Simulation summary

r²SCAN predicts that YCu4P3 (P4/nmm) has a worst-axis resistivity scaling figure of merit ρ0 × λ of 39.5 ×10⁻¹⁶ Ω m².